According to a learned potential, harmonic, at constant volume, on a structure that the potential relaxed and DFT didn't, cubic Si5As6H2 (I-43m) has a harmonic phonon heat capacity at 298 K calculated with a machine-learned potential of 256 J/(mol K).
According to PBEsol+DMFT, trigonal CrWMo2C2N2 (P-3m1) has a Sommerfeld coefficient γ of 7.624 mJ/(mol K²).
According to r2SCAN, harmonic, tetragonal Ta2W2As (P4mm) has an upper bound over lower bound of the lowest forbidden phonon frequency range (DFT-r2SCAN, 1 if there is none) of 1, a r2SCAN zero-point vibrational energy of 30.2 meV atom⁻¹ and an entropy of lattice vibrations at 298 K at the r2SCAN level of 164.5 J/(mol K).
At the r²SCAN level, orthorhombic EuPtIn4 (Cmcm) shows a convex hull distance ΔE_hull of 0.0 meV atom⁻¹, an E_coh per atom of 3.55 eV per atom, an electronic DOS g(E_F) of 0.39 per eV per atom, a Sommerfeld parameter γ from the bare DOS at E_F of 5.46 mJ/(mol K²), a mass per unit volume of 9.33 g/cm³ and a formation energy with SOC of -0.637 eV per atom.
At the PBEsol+DMFT level, HfZr5FeAs2 (Amm2) shows a Sommerfeld coefficient γ of 21.951 mJ/(mol K²).
According to PBEsol+DMFT, orthorhombic Zr2VB4 (Immm) has a Sommerfeld coefficient γ of 6.664 mJ/(mol K²).
According to r²SCAN, Zr2ZnIn3 (Cmmm) has a convex hull distance ΔE_hull of 3 meV atom⁻¹, an E_coh per atom of 3.74 eV per atom, an electronic DOS g(E_F) of 0.41 per eV per atom, a Sommerfeld parameter γ from the bare DOS at E_F of 5.82 mJ/(mol K²) and a mass per unit volume of 7.87 g/cm³.
According to PET-OMAD-S (machine-learned potential), tetragonal PbSi4C5 (I-4) has a lowest optical-branch frequency at the BZ center (negative for an imaginary mode) of 173.0 1/cm, an α_V/3 (300 K) of 3.372 10⁻⁶/K, a Grüneisen parameter at 300 K of 0.870, a C_p at 300 K of 151.9 J/(mol K) and an entropy at 298.15 K of 120.6 J/(mol K).
At the r2SCAN+rVV10 level, amorphous Ge5Te62Se33 (remark: a learned potential made the glass) shows a vibrational entropy at 300 K of 5.88 k_B per atom and a ZPE of 19.3 meV atom⁻¹.
At the PBEsol+DMFT level, a (010) film of V2FePt3 (t_film ≈ 11 Å, surface ∥ parent {110}_tet) (remark: not the ground state) shows a Sommerfeld coefficient γ of 40.320 mJ/(mol K²).
At the r2SCAN+rVV10 level, Ba2LaS3 (C2/m) shows a convex hull distance ΔE_hull of 31 meV atom⁻¹, an E_coh per atom of 5.41 eV per atom, an electronic DOS g(E_F) of 0.32 per eV per atom, a Sommerfeld parameter γ from the bare DOS at E_F of 4.56 mJ/(mol K²) and a mass per unit volume of 4.77 g/cm³.
According to r²SCAN, tetragonal Ti3Mn2 (P4/mmm) has a convex hull distance ΔE_hull of 25 meV atom⁻¹, an E_coh per atom of 4.18 eV per atom, an electronic DOS g(E_F) of 1.00 per eV per atom, a Sommerfeld parameter γ from the bare DOS at E_F of 11.80 mJ/(mol K²) and a mass per unit volume of 5.84 g/cm³.
At the r²SCAN level, ZrCuIn2 (P4/mmm) shows a convex hull distance ΔE_hull of 40 meV atom⁻¹, an E_coh per atom of 3.87 eV per atom, an electronic DOS g(E_F) of 0.34 per eV per atom, a Sommerfeld parameter γ from the bare DOS at E_F of 3.24 mJ/(mol K²) and a mass per unit volume of 8.23 g/cm³.
According to r²SCAN, CeSm3N4 (Cmmm) has an electronic DOS g(E_F) of 0.47 per eV per atom, a Sommerfeld parameter γ from the bare DOS at E_F of 8.88 mJ/(mol K²), a mass per unit volume of 8.33 g/cm³ and a total magnetization excluding the 4f moments of samarium of 0.00 μB per formula unit.
At the r²SCAN level, tetragonal Mg2Rh5GaB2 (P4/mbm) shows a convex hull distance ΔE_hull of 0.0 meV atom⁻¹, an E_coh per atom of 5.29 eV per atom, an electronic DOS g(E_F) of 0.25 per eV per atom, a Sommerfeld parameter γ from the bare DOS at E_F of 5.8 mJ/(mol K²) and a mass per unit volume of 8.58 g/cm³.
At the r2SCAN+rVV10 level, rhombohedral Rb3U3SnSe8 (R-3m) shows a convex hull distance ΔE_hull of 5 meV atom⁻¹, an E_coh per atom of 4.48 eV per atom, an electronic DOS g(E_F) of 0.29 per eV per atom, a Sommerfeld parameter γ from the bare DOS at E_F of 10.3 mJ/(mol K²), a mass per unit volume of 5.78 g/cm³ and a formation energy with SOC of -1.435 eV per atom.